Simulation summary

AgSc₂Ge₂ [P4/mbm] by r2SCAN => CIELAB lightness L* 74, a* value -2, b* 0.00, C* 2
HfTi3Sn2C2 [P3m1] by r2SCAN => CIELAB lightness L* 74, a* value -1, b* -1, C* 1
CsCl-type AuMg by r2SCAN => CIELAB lightness L* 95, a* value 0.00, b* 0.00, C* 0.00
AuSb2As [R-3m] by r2SCAN => CIELAB lightness L* 95, a* value 0.00, b* 0.00, C* 0.00
Ba8RhPdPt2 [Cmmm] by r2SCAN => CIELAB lightness L* 69, a* value 6, b* 9, C* 11
Sn₂La₆AsSe₃ [C2/m] by r²SCAN+rVV10 => CIELAB lightness L* 63, a* value -2, b* -2, C* 2
Mo₅Ti₄ [C2/m] by r2SCAN => CIELAB lightness L* 81, a* value 1, b* 1, C* 2
Zn₂AgZr₃ [P4/mmm] by r2SCAN => CIELAB lightness L* 79, a* value 1, b* 5, C* 5
ordered Zr₀.₂₅Ti₀.₇₅ [Pmmn] by r2SCAN => CIELAB lightness L* 82, a* value 0.00, b* 1, C* 1
Y₃C₂ [R3̄c] by r2SCAN => CIELAB lightness L* 68, a* value -1, b* 6, C* 6
GaIn₂Sc [P4/mmm] by r2SCAN => CIELAB lightness L* 87, a* value 0.00, b* 6, C* 6
ordered Rb₀.₅Na₀.₅In₂ [P6/mmm] by r2SCAN => CIELAB lightness L* 84, a* value -2, b* 0.00, C* 2